DFT results

Crystal; Space group; Method; Result
TiV12Al3; Pmmm, No. 47; r²SCAN; "hull distance 96 meV/atom; atomisation energy per atom 4.59 eV/atom; DOS at EF 0.95 per eV per atom; unrenormalised electronic heat capacity coefficient 35.8 mJ/(mol K²); calculated density 5.50 g cm⁻³"
V2MnIr3; Cmmm, No. 65; r²SCAN; "hull distance 11 meV/atom; atomisation energy per atom 6.21 eV/atom; DOS at EF 0.58 per eV per atom; unrenormalised electronic heat capacity coefficient 8.28 mJ/(mol K²); calculated density 14.81 g cm⁻³; ΔHf (incl. SOC) -0.548 eV/atom"